First-principles data

Zn2SiTe4 (Pnma, No. 62), temperature: 300, grain: 20 by r2SCAN → κ_L along c at room temperature (r2SCAN-BTE) 1.90 W/m·K
ordered Ga0.2Al0.8As (P3m1, No. 156), temperature: 300 by r2SCAN+rVV10 → κ_L along c at room temperature (r2SCAN-BTE) 29.50 W/m·K
HfO2 (Pbcn, No. 60), temperature: 300 by r2SCAN → κ_L along c at room temperature (r2SCAN-BTE) 15.16 W/m·K, r2SCAN-calculated κ_ph/CLTE at room temperature 5.26 MW/m; vs measured: HfO2 (phase not stated): thermal conductivity = 1.1 W/(m K) (298 K)
β-TaON, temperature: 300 by r2SCAN → κ_L along c at room temperature (r2SCAN-BTE) 23.73 W/m·K
Pr2O2Te (I4/mmm), temperature: 300 by r2SCAN+rVV10 → κ_L along c at room temperature (r2SCAN-BTE) 4.38 W/m·K
Mg3N2 (Pbcn, No. 60), temperature: 300 by r2SCAN → κ_L along c at room temperature (r2SCAN-BTE) 10.57 W/m·K
Zn4Be3Si3O13 (P-43n, No. 218), temperature: 300 by r2SCAN → κ_L along c at room temperature (r2SCAN-BTE) 18.93 W/m·K, r2SCAN-calculated κ_ph/CLTE at room temperature 4.95 MW/m
Li2SmScFe2H12 (I-42d), temperature: 300 by r2SCAN → κ_L along c at room temperature (r2SCAN-BTE) 2.80 W/m·K
2H-LiNbSe2, temperature: 300 by r2SCAN → κ_L along c at room temperature (r2SCAN-BTE) 2.44 W/m·K
Rb2HfO3 (Pnma, No. 62), temperature: 300 by r2SCAN → κ_L along c at room temperature (r2SCAN-BTE) 0.75 W/m·K
WFeGe (F-43m, No. 216), temperature: 300 by r2SCAN → κ_L along c at room temperature (r2SCAN-BTE) 33.81 W/m·K
InIrS3 (R-3, No. 148), temperature: 300 by r2SCAN+rVV10 → κ_L along c at room temperature (r2SCAN-BTE) 5.94 W/m·K
Mg3In2S6 (C2/m), temperature: 300, grain: 20 by r2SCAN → κ_L along c at room temperature (r2SCAN-BTE) 2.11 W/m·K
CuNb3O8 (Ibam, No. 72), temperature: 300 by r2SCAN → κ_L along c at room temperature (r2SCAN-BTE) 2.51 W/m·K